Computed values

DFT-HSE06 predicts that ramsdellite titanium(IV) oxide [Pnma] (uniaxially strained by +2.4% along [001]) has a maximum first-shell Ti–neighbour separation r$_{max}$ of 2.070 Å and an average Poisson strain of -0.642 %. DFT-r2SCAN predicts that S$_{\mathrm{i}}$ diffusion in MgO (magnesium monoxide) [Fm$\bar{3}$m] (rock-salt, doubly positive) has a barrier to migration along the (1 1 1) plane of 0.33 eV and an activation barrier for 3D migration (upper bound) of 0.39 eV. DFT-r2SCAN gives LaDy$_{3}$S$_{6}$ [P2$_{1}$/m] (remark: without LO-TO splitting) a highest optical phonon frequency at Γ of 341 cm^-1. r2SCAN+D3(BJ) predicts that As$_{2}$Se$_{3}$ (diarsenic triselenide) [P$\bar{3}$m1] (+1.6% (0001) biaxial strain) has an E(ε) − E(0) of 4.698 meV/atom and an average in-plane stress (tensile positive) of 1.974 GPa. DFT-HSE06 predicts that Ca₂ZnIrO₆ [C2/m] has a high-frequency relative permittivity of 5.82, a refraction index of 2.41, a birefringence Δn of 0.059, a reflectance in the transparent region below the gap of 0.171 and an electronic polarizability of 17.1 Å³ per formula unit. r2SCAN+DMFT at 600 K with a fixed double counting gives HfTi3Fe2Pd3Sn4 [P42mc] (double counting: fixed, bands: r2scan, kelvin: 600) a smaller of the magnetic-ion shares of the valence and conduction band edge states in DMFT, taken as 0 when no gap exists or a wide band sets it of 0.00 %. r2SCAN+rVV10 gives K$_{2}$CdZnCl$_{6}$ [R$\bar{3}$] a number of electrons in occupied 3p states per K atom of 6.0, a mean energy of the filled potassium 3p states measured from the valence band edge of -11.40 eV, a number of electrons in occupied 4d states per Cd atom of 10, a mean energy of the filled cadmium 4d states measured from the valence band edge of -6.78 eV, a number of electrons in occupied 3d states per Zn atom of 10 and a mean energy of the filled zinc 3d states measured from the valence band edge of -5.08 eV. DFT-r2SCAN predicts that ZrTi2B6 [P6/mmm] has a real permittivity ε′ at 633 nm of 0.45 and an ε$_{2}$ at 633 nm of 23. DFT-r2SCAN predicts that Sc$_{4}$Ru$_{2}$PtSn [R$\bar{3}$m] has a Ru-site V$_{zz}$ of -0.81 ×10²¹ V/m², an EFG asymmetry parameter η at the Ru site of 0.00, an absolute value of the nuclear quadrupole coupling constant of ruthenium of 8.99 MHz, a highest zero-field quadrupole resonance frequency of the Ru nuclei of 2.70 MHz, a Sn-site V$_{zz}$ of 0.17 ×10²¹ V/m² and an EFG asymmetry parameter η at the Sn site of 0.00. DD-RSH-CAM predicts that I(Se) in BiAl₂Se₄ [P4/nnc] has a (+1/-1) thermodynamic transition level above the valence band edge of 2.54 eV and a (+1/-1) thermodynamic transition level below the conduction band edge of 0.76 eV. DFT-r2SCAN gives ZrIrIn [Pnma] an average interband contribution to Im(ε) in the 800–2500 nm range of 38. DFT-r2SCAN predicts that RbRa$_{2}$BiO$_{5}$ [Immm] has a Bi-site V$_{zz}$ of 32.3 ×10²¹ V/m², an EFG asymmetry parameter η at the Bi site of 0.47, an absolute value of the nuclear quadrupole coupling constant of bismuth of 330 MHz and a highest zero-field quadrupole resonance frequency of the Bi nuclei of 54.0 MHz. DFT-r2SCAN gives Sr$_{2}$PdSn [Amm2] a partial DOS of Sr 4d states at E$_{F}$ per eV and Sr atom of 0.51, a partial DOS of Pd 4d states at E$_{F}$ per eV and Pd atom of 0.22, a partial DOS of Sn 5s states at E$_{F}$ per eV and Sn atom of 0.011 and a partial DOS of Sn 5p states at E$_{F}$ per eV and Sn atom of 0.74. vdW-DF3-opt1 gives hexagonal CsMgCl3 [P63/mmc] (remark: without LO-TO splitting) a highest optical phonon frequency at Γ of 387 cm^-1. BEEF-vdW gives Sb$_{4}$Te$_{3}$ [R$\bar{3}$m] a mean atomic volume of 34 Å³/atom. r2SCAN+rVV10 predicts that UBi [Pm-3m] has a dip position in the reflection spectrum of 690 nm and a reflectance R(λ$_{dip}$) of 47 %. DFT-PBEsol gives YPd$_{6}$Al [P4/mmm] a resistivity ρ at 300 K of 23 μΩ-cm. DFT-r2SCAN gives MgHg$_{4}$S$_{4}$Se [R3m] a minimum optical phonon frequency ω$_{min}$ at the Γ point (imaginary modes negative) of 18.40 cm^-1. HSE06 with spin–orbit coupling gives electron transport in LaY$_{3}$O$_{6}$ [Ia$\bar{3}$] a (S²σ/τ)_max at T = 300 K subject to abs(S) ≥ 100 μV/K of 3.2 ×10¹⁰ W/(m K² s). DFT-r2SCAN predicts that Li$_{2}$LaBiSe$_{4}$ [P2/m] has an average electronic part of the relative permittivity of 7.912 and a directionally averaged long-wavelength refractive index of 2.813. DFT-r2SCAN gives Ba$_{3}$Rh$_{2}$Au$_{2}$ [C2/m] a ρ × λ (worst axis) of 60.7 ×10⁻¹⁶ Ω m². r2SCAN+rVV10 predicts that trigonal La$_{2}$O$_{3}$ (0001) covered by hexagonal AlTi$_{4}$N$_{3}$ (0001) (remark: this method failed a lab check: work of separation) has an ideal work of separation of 2.05 J m-2. r2SCAN with spin–orbit coupling predicts that VNi$_{4}$Pd$_{3}$ [I4/mmm] has a V orbital moment for magnetization along the c axis of -0.007 Bohr magnetons and an orbital moment μ$_{L}$ of V for spins parallel to the a axis of -0.005 Bohr magnetons. r2SCAN+rVV10 gives C$_{9}$H$_{18}$AgClN$_{6}$S$_{3}$ [R3c] a hull distance of 130 meV/atom, an atomization energy per atom of 4.23 eV/atom and a mass density of 2.00 g/cc. DFT-r2SCAN predicts that Ca$_{11}$InP$_{9}$ [Iba2] has a P–P nearest-neighbor distance of 2.25 Å, a shortest In–P bond length of 2.61 Å and a shortest Ca–P bond length of 2.74 Å. r2SCAN+rVV10 predicts that ZnIn2SnSb4 [I-42m] has a mass density of 5.69 g/cc, an energy above the convex hull of competing phases of 5 meV/atom and an atomization energy per atom of 2.84 eV/atom. DFT-r2SCAN gives YScPdCu [Amm2] a shortest Pd–Cu bond length of 2.72 Å, a shortest Sc–Cu bond length of 2.80 Å and a shortest Y–Pd bond length of 2.82 Å. DFT-r2SCAN gives Ti$_{2}$CrCo [Fm$\bar{3}$m] an ε$_{2}$ at 0.5 eV excluding the intraband (Drude) term of 25, an ε$_{2}$ at 0.75 eV excluding the intraband (Drude) term of 28, an ε$_{2}$ at 1 eV excluding the intraband (Drude) term of 34, an ε$_{2}$ at 1.25 eV excluding the intraband (Drude) term of 32, an ε$_{2}$ at 1.5 eV excluding the intraband (Drude) term of 31 and an ε$_{2}$ at 2 eV excluding the intraband (Drude) term of 17. DFT-r2SCAN predicts that Y4IrAg [F-43m] has an ε$_{2}$ at 0.5 eV excluding the intraband (Drude) term of 59, an ε$_{2}$ at 0.75 eV excluding the intraband (Drude) term of 34, an ε$_{2}$ at 1 eV excluding the intraband (Drude) term of 34, an ε$_{2}$ at 1.25 eV excluding the intraband (Drude) term of 29, an ε$_{2}$ at 1.5 eV excluding the intraband (Drude) term of 25 and an ε$_{2}$ at 2 eV excluding the intraband (Drude) term of 20. WC gives ordered W$_{0.5}$Mo$_{0.5}$Ru [Pmmm] an electronic density of states near the Fermi level (within about 0.2 eV) of 1.050 states/eV per atom and an average v$_{F}$ of 4.822 10⁵ m/s. r2SCAN+rVV10 predicts that Ru$_{2}$SO$_{6}$ [P1] has a maximum local moment m$_{max}$ of 0.77 Bohr magnetons, a volume magnetization μ$_{0M}$ of 0.03 T and an unsigned degree of spin polarisation at E$_{F}$ of 22 %. r2SCAN+U and HSE06 predicts that Ti$_{2}$VO$_{4}$ [Fdd2] has a C$_{11}$ of 279 GPa, a C$_{12}$ of 131 GPa, a C$_{13}$ of 142 GPa, a C$_{22}$ of 215 GPa, a C$_{23}$ of 104 GPa and a C$_{33}$ of 385 GPa.